## Ta2Ru5B2As (P4/mbm)
DFT-r2SCAN results
ε″ (interband, 3 eV): 24
ε″ (interband, 5 eV): 17